KSnO5P [Pna21], O-site vacancy (V(O)), site 4a at 0.24 0.54 0.68
functional: r²SCAN with HSE06 band edges
zero-phonon line (ZPL) for electron capture at q = +2: 2.70 eV
lattice relaxation energy for electron capture by the +2 charge state: 1.67 eV
average phonon energy for electron capture in charge state +2: 43 meV
Huang–Rhys factor (lower bound) for electron capture in the +2 charge state: 39.0
classical ΔE_b for nonradiative electron capture at charge +2: 0.16 eV
free-to-bound emission peak (radiative electron capture, initial q = +2): 1.02 eV

TlSnVBr6 [P312]
functional: r²SCAN+U+rVV10
V 3d orbital occupancy per atom: 3.6
DOS-weighted average of E − E_VBM over occupied V 3d states: -1.16 eV
Br 4p orbital occupancy per atom: 5.4
DOS-weighted average of E − E_VBM over occupied Br 4p states: -2.77 eV

Fe4MnV [P2/c]
functional: r2SCAN
resistivity–mean free path product along the worst axis: 21.2 ×10⁻¹⁶ Ω m²
degree of transport spin polarisation: 52 %

PaTlCl5 [C2/c]
functional: r²SCAN+rVV10
electron DOS mass m_de: 16 m_e
300 K effective density of conduction-band states N_C: 1.6e+21 cm^-3
ΔE to next CB (same spin): 0.10 eV
m*_DOS,h: 28 m_e
hole effective density of states (Nv) at 300 K: 3.8e+21 cm^-3
separation of the two highest valence bands in the VBM spin channel: 2.46 eV

Ga2SrBa2As4 [C2/m]
functional: r²SCAN with spin–orbit coupling
remark: The undoped crystal's own electrons and holes change the coefficient by 10 μV/K or more up to 10¹⁹ per cm³ at 300 K, up to 10²⁰ at 600 K and up to 10²⁰ at 900 K, and the second set's often at heavier doping and lower temperature too. Those values, of which some even have their sign reversed, hang on the gap, and on giving electrons and holes the same relaxation time. r2SCAN usually makes a gap too narrow. HSE06 gives these bands a gap of 0.44 eV
intrinsic Seebeck coefficient at 300 K with DOS scattering: -215 μV K⁻¹
intrinsic Seebeck coefficient at 600 K with DOS scattering: -135 μV K⁻¹
intrinsic Seebeck coefficient at 900 K with DOS scattering: -131 μV K⁻¹

Ba2Ag4GaSn3 [P-4m2]
functional: r2SCAN
remark: metallic, and in good metals electrons carry most of the heat
bulk-to-shear modulus ratio: 2.61
speed of sound (longitudinal): 3.38 km s⁻¹
sound velocity v_T (shear mode): 1.70 km s⁻¹
average speed of sound: 1.91 km s⁻¹
Θ_D: 192 K
minimum lattice thermal conductivity: 0.43 W/m-K

SnAg2SrSeS3 [P1]
functional: r²SCAN+rVV10
largest phonon frequency in the Brillouin zone: 370 cm^-1
highest zone-center longitudinal optical phonon frequency: 370 cm^-1
arithmetic mean of the phonon frequencies: 147 cm^-1
Debye temperature from the mean phonon frequency: 283 K
widest gap in the phonon density of states: 64 cm^-1
zero-point energy correction: 27.4 meV atom⁻¹

IrCaGe [P4/nmm]
functional: r2SCAN
real part ε_1 of the complex permittivity for 633 nm light: 3.5
imaginary part of the dielectric function at 633 nm: 16

Ba2MgS3 [Pnma]
functional: r²SCAN+rVV10 shifted to the HSE06 gap
refractive index n_a at 589 nm: 2.21
n (E ∥ b, λ = 589 nm): 2.22
refractive index n_c at 589 nm: 2.21

RbPbCuF6 [Imma]
functional: r²SCAN+U
total magnetic moment per atom: 0.0 Bohr magnetons per atom

MgAg2GeS4 [I-4], (110) slab, top layer a half-occupied layer of AgMg, then S, from the bulk band edges
functional: r2SCAN
surface ionization energy: 6.5 eV

K3MoO7P [C2/m]
functional: r2SCAN
root-mean-square displacement of K along one axis at 298 K: 0.133 Å
root-mean-square displacement of Mo along one axis at 298 K: 0.096 Å
root-mean-square displacement of P along one axis at 298 K: 0.094 Å
root-mean-square displacement of O along one axis at 298 K: 0.127 Å

Ag2CO3 (disilver carbonate) [P21/m], Zr substituting for Ag (Zr(Ag)), 1 in 12
functional: r2SCAN
average distance from the dopant site to its 3 nearest neighbors: 2.034 Å
change in cell volume per atom: 4.436 %

ordered K2.75Li0.25MnO4 [I-42m]
functional: r²SCAN+U
electron mass parallel to the c-axis: 23 m_e

Ru2CuRbO8 [R-3]
functional: r2SCAN
spontaneous magnetization: 0.13 T
P(E_F): 100 %

WSrN2 [P63/mmc], (0001) slab
functional: r2SCAN
E_surf: 1.1 J m-2

IrTl2Br5 [P4/mmm]
functional: revTPSS
remark: doubtful: it includes the strain energy of another functional's geometry
formation energy per atom: -0.5 eV per atom

SnCo4Se8 [F-43m]
functional: r2SCAN
G-modulus: 31.6 GPa
Young's modulus (Y): 81.9 GPa
Poisson's ratio σ: 0.30
crystal density: 6.02 g/cc
B: 67.5 GPa
universal anisotropic index: 0.77

NaPbCd2Cl8 [P2/m]
functional: r²SCAN+rVV10
total spin moment M_spin with spin–orbit coupling (SOC): 0.84 μB per formula unit

AlGeP [P3m1]
functional: r2SCAN
C11: 163 GPa
C12: 48.4 GPa
C13: 37.6 GPa
C33: 173 GPa
C44: 45.9 GPa
C14: -13.5 GPa

WRu2Cu [Fm-3m]
functional: RPA@r²SCAN
formation energy per atom: 0.1 eV per atom

AlAgSiTe4 [I-4]
functional: r²SCAN and r²SCAN+rVV10
remark: signs depend on the cell's orientation
linear electrooptic coefficient r41 (ionic term): -0.90 pm/V
linear electrooptic coefficient r63 (ionic term): -0.32 pm/V
linear electrooptic coefficient r51 (ionic term): 0.59 pm/V
linear electrooptic coefficient r13 (ionic term): 0.17 pm/V

Sn3GaSr [I4mm]
functional: SOGGA11
density of states N(E) averaged over approximately E_F ± 0.2 eV: 0.420 states/eV per atom

C14H14Cl2N2O4 [P21]
functional: r²SCAN+rVV10
energy above the ground-state hull: 249 meV atom⁻¹
E_coh per atom: 4.87 eV per atom
crystal density: 1.56 g/cc

W2ScYN6 [C2/c]
functional: r2SCAN
average net Bader charge per Y atom: 2.15 e
average net Bader charge per Sc atom: 1.99 e
average net Bader charge per W atom: 2.50 e
average net Bader charge per N atom: -1.52 e

Zr2MgO5 [Cmcm]
functional: HSE06
calculated band-gap energy: 6.0 eV

Hf2TiC2N [P3m1]
functional: r²SCAN+SOC
density of states N(E) averaged over approximately E_F ± 0.4 eV: 0.204 states/eV per atom

SrCaSi(100) on top of Si(111)
functional: r²SCAN+rVV10 with HSE06 band edges
valence band offset of SrCaSi with respect to Si: -0.16 eV
conduction band offset of SrCaSi with respect to Si: -0.43 eV

Ge(SeO3)2 [Pa-3], Cl on O's site
functional: r²SCAN with HSE06 band edges
(+/0) charge transition level above the VBM: 2.86 eV
(+/0) charge transition level below the CBM: 2.23 eV
(0/-) charge transition level above the VBM: 4.08 eV
(0/-) charge transition level below the CBM: 1.01 eV

BiNiZr [Cmcm], freestanding sheet, 2 layers
functional: rVV10
remark: doubtful
energy of cleavage: 0.7 J m-2

TaY3S7 [Cmcm]
functional: HSE06
remark: doubtful: it includes the strain energy of another functional's geometry
formation energy per atom: -1.8 eV per atom

CsK2PdF6 [P21/c]
functional: r2SCAN
Pd local moment: 0.61 μB